Simulation summary

## CuSr5 (space group #8)
r²SCAN results
density: 2.93 g/cm³